Calculated properties

MgNi3In2 (Cmmm) by r²SCAN → unit cell volume (Z = 2) 175.9 Å³
V6CuNi (Pm-3) by HSE → volume of the unit cell (8 atoms) 99.89 Å³
Fe3Ge2 (P-6m2) by LDA → conventional cell volume (5 atoms) 62.97 Å³
Hf2Sb (P4/nmm) by GGA-PBEsol → cell volume 127.9 Å³, number of formula units Z 2
K2NaScO3 (Cmme) by r²SCAN → cell volume V (28 atoms) 498.4 Å³, volume per atom 17.80 Å³
ScCdInO4 (R3m) by SevenNet-0 (machine-learned potential) → unit cell volume (hexagonal axes) 298.4 Å³, number of formula units Z 3
wurtzite aluminium phosphide (P6_3mc) by PET-OMat-S (machine-learned potential) → cell volume 83.54 Å³, number of atoms in the cell 4, volume per atom 20.89 Å³
LaAlP2O6 (R-3m) by GGA-PBEsol → unit-cell volume (hexagonal axes) 342.7 Å³, number of atoms in the cell 30
Hf3V8Cr (P3m1) by r²SCAN → unit cell volume (Z = 1) 192.2 Å³
WC-type vanadium mononitride by SevenNet-0 (machine-learned potential) → volume of the conventional unit cell 17.26 Å³, number of formula units Z 1
ZrTiMoN3 (P312) by optB86b-vdW → unit cell volume (12 atoms) 127.6 Å³
Zn3CuSn3SiP8 (C2) by PET-MAD-S 1.6 (machine-learned potential) → cell volume V (Z = 2) 682.6 Å³
La2CuScO6 (P2_1/c) by r²SCAN → unit cell volume (20 atoms) 249.8 Å³, volume per atom 12.49 Å³
AlGeTe3 (P-31m) by HSE → unit cell volume (Z = 2) 323.6 Å³, volume per atom 32.36 Å³
Ca4SbSe2Cl (I4/mmm) by r²SCAN → cell volume 444.6 Å³, number of formula units Z 2
Mg2Cd2Zn2Te5Se (C2) by HSE → unit-cell volume (Z = 2) 754.1 Å³, volume per atom 31.42 Å³
hexagonal cadmium(II) selenide by r²SCAN+rVV10 → unit-cell volume 113.6 Å³, number of atoms in the cell 4
elemental iron (Fm-3m) by r²SCAN+SOC (remark: doubtful) → conventional cell volume (4 atoms) 39.73 Å³, volume per atom 9.933 Å³
CaZnHf2O6 (Imm2) by r²SCAN → unit cell volume 244.2 Å³, number of atoms in the cell 20, volume per atom 12.21 Å³
Li4CuAgGe2 (I-42d) by r²SCAN+rVV10 → unit cell volume (32 atoms) 442.2 Å³
Sr3Ca3Sn10 (C2) by HSE → unit cell volume 967.8 Å³, number of formula units Z 2, volume per atom 30.24 Å³
Na2HgF4 (C2/m) by PET-MAD-S 1.6 (machine-learned potential) → unit cell volume (Z = 2) 208.3 Å³, volume per atom 14.88 Å³
AgAuTe2 (C2/m) by r²SCAN+SOC → volume of the unit cell 220.0 Å³, number of formula units Z 2
Y2Cu2TeSe3 (Cm) by HSE → unit cell volume 392.3 Å³, number of formula units Z 2